With r2SCAN, we obtain for CmSbS (P4/nmm) a total magnetic moment of 0.00 μB per formula unit.
Calculations on HfZr2Mg3 (No. 139) ((110)-plane biaxial strain: -1%) with PBEsol yield a mean density of states in a window of roughly ±0.4 eV centred on EF of 0.739 states/eV per atom, an E_strain of 0.433 meV atom⁻¹ and an average in-plane normal stress (+ tensile, − compressive) of -0.391 GPa.
Calculations on GdO(NO3) (No. 39) with r²SCAN+rVV10 yield a bulk elastic modulus of 51 GPa.
With r2SCAN, we obtain for Ba2Pt3O8 (C2/m) an electron Fröhlich parameter αe of 3.37, a polaron binding energy for electrons of 142 meV, a polaron mass for electrons of 7.3 mₑ, a hole–LO-phonon Fröhlich coupling αh of 2.87, a polaron binding energy Ep (holes) of 123 meV and a hole polaron effective mass of 5.4 mₑ.
With HSEsol, we obtain for the Pd8Ga2Ge(001) surface (No. 71) (11.4-Å-thick slab) a vacuum work function of 4.85 eV.
Calculations on Er2O2S (No. 164) with r2SCAN yield an electron Fröhlich parameter αe of 1.67, a polaron binding energy for electrons of 99 meV, a polaron mass for electrons of 0.90 mₑ, a hole–LO-phonon Fröhlich coupling αh of 2.34 and a polaron binding energy Ep (holes) of 141 meV.
With r2SCAN, we obtain for Sn3SiGe4 (Pmm2) (at 1.5 GPa) a softest optical mode frequency at q = 0 (negative if unstable) of 40.13 cm⁻¹.
Calculations on Pd4Se (No. 43) with r2SCAN yield a V/N of 16.0 Å³/atom.
Calculations on Mg2Al2MnS6 (No. 12) with PBEsol yield a V/N of 17.6 Å³/atom.
With r²SCAN+rVV10 with HSE06 band edges, we obtain for NdPdBi(100) [F-43m] on BPO4(100) [I-4] (remark: 4f levels left out) a valence band lineup (NdPdBi measured from BPO4) of 6.18 eV and a conduction band lineup (NdPdBi measured from BPO4) of -3.25 eV.
Calculations on a neutral H-site vacancy (4-fold site) in CsNa2H3 (No. 71) (30-atom simulation cell) with HSE06 yield a calculated widest gap in the density of states around EF of 2.259 eV, a calculated E_gap (HOMO-LUMO) of 1.182 eV, a total magnetic moment per cell of 1 Bohr magnetons and a largest atomic spin magnetic moment of 0.019 Bohr magnetons.
With LDA, we obtain for Sn2Pb2S2TeSe (No. 6) (uniaxial [100] strain of +2.4%) a softest optical mode frequency at q = 0 (negative if unstable) of 29.30 cm⁻¹.
Calculations on La5Ir2Zn5 (No. 12) with r2SCAN yield a real part of the dielectric function at 633 nm of -4.7 and an imaginary permittivity ε″ at 633 nm of 12.
Calculations on Rh6IrPd (No. 123) with r2SCAN yield an unscreened intraband plasma energy of 7.14 eV, a minimum unscreened ħω_p over polarizations of 6.29 eV, a lowest volume plasmon energy Ep of 8.95 eV, a Q_LSP (−ε′/ε″) at 633 nm of 1.2, an absorptance averaged over the solar spectrum in the opaque limit of 16 % and a luminous transmittance of a 10 nm thick film of 10 %.
With r2SCAN, we obtain for PdPt6Cu (No. 123) a Drude plasma energy ħΩ_p of 5.71 eV, a root mean square (RMS) electron velocity on the Fermi surface of 4.30 ×10⁵ m/s, a ρ0λ product of 7.35 ×10⁻¹⁶ Ω m², a smallest principal plasma frequency of 5.29 eV, a highest plasma frequency ωp in any direction of 5.92 eV and a ρ × λ (best axis) of 6.97 ×10⁻¹⁶ Ω m².
With r²SCAN+rVV10, we obtain for RbNaTcBr6 (No. 163) an electron occupation of the 4p subshell per rubidium atom of 6.0, an occupied Rb 4p band centre relative to the VBM of -9.24 eV, an electron occupation of the 4d subshell per technetium atom of 5.3, an occupied Tc 4d band centre relative to the VBM of -2.55 eV, an electron occupation of the 4p subshell per bromine atom of 5.4 and an occupied Br 4p band centre relative to the VBM of -1.43 eV.